First-principles data

Hf3GeO8 (P4/mmm)
functional: GGA-PBE
volume of the unit cell: 127.2 Å³
number of atoms in the cell: 12

AuSrO2 (R-3m)
functional: r²SCAN
volume of the unit cell (hexagonal axes, Z = 3): 238.6 Å³
volume per atom: 19.89 Å³